DFT results

[PET-OMAD-S (machine-learned potential)] Ba2TeO in P4/mmm (remark: doubtful: the cell and its end members may not have kept one structure): ΔH_mix relative to BaO (Fm-3m) and BaTe (Fm-3m) = 518.5 meV per atom